Calculated properties

| Compound | Functional | Result |
|---|---|---|
| P-6m2 WC(10-10) on I41/a BaWO4(001) | r2SCAN+rVV10 | shortest interfacial contact distance 2.84 angstrom; interface dipole potential 0.362 eV |
| P-43m Cu3VS4(110) on Fd-3m Ca2Nb2O7(110) | r2SCAN+rVV10 | shortest interfacial contact distance 1.91 angstrom |
| Sn (100)/CsAu (110) | r2SCAN+rVV10 | shortest interfacial contact distance 2.76 angstrom; interface dipole potential 1.53 eV |
| Pt2Si (112)/Pb2ZrTiO6 (100) [perovskite (110)] | r2SCAN+rVV10 | shortest interfacial contact distance 1.65 angstrom |
| Fd-3m C(111) on P63/mmc InGaO3(0001) | r2SCAN+rVV10 | shortest interfacial contact distance 1.39 angstrom |
| Cu3NbS4 (110)/InSb (110) | r2SCAN+rVV10 | shortest interfacial contact distance 2.46 angstrom |
| Im-3m Na(110) on P-3m1 Mg3Sb2(10-11) | r2SCAN+rVV10 | shortest interfacial contact distance 3.02 angstrom; interface dipole potential -0.144 eV |
| NbSb2 (20-1)/SrMg2N2 (10-11), lattice match 2 | r2SCAN+rVV10 | shortest interfacial contact distance 2.25 angstrom; interface dipole potential 2.25 eV |
| P63/mmc PtSb(10-10) on P63mc AlN(11-20) | r2SCAN+rVV10 | shortest interfacial contact distance 2.23 angstrom; interface dipole potential 0.29 eV |
| Pm-3m ScPd3(100) on Pnma CuSbS2(001) | r2SCAN+rVV10 | shortest interfacial contact distance 2.48 angstrom; interface dipole potential 0.59 eV |
| Fm-3m Al(100) on Pm-3m KZnF3(100) | r2SCAN+rVV10 | shortest interfacial contact distance 2.20 angstrom; interface dipole potential 0.389 eV |
| CuAl2 (110)/rhombohedral Ga2O3 (0001) | r2SCAN+rVV10 | shortest interfacial contact distance 1.87 angstrom; interface dipole potential 1.26 eV |
| Nb3Si (100)/K3AuO (100) | r2SCAN+rVV10 | shortest interfacial contact distance 1.87 angstrom |
| MoSi2 (001)/TaP (001) | r2SCAN+rVV10 | shortest interfacial contact distance 2.54 angstrom |
| CdZnTe2 (001) [zincblende (100)]/AlSb (100), lattice match 2 | r2SCAN+rVV10 | shortest interfacial contact distance 2.58 angstrom |
| MgAg (111)/SiB3 (110) | r2SCAN+rVV10 | shortest interfacial contact distance 2.29 angstrom; interface dipole potential -0.56 eV |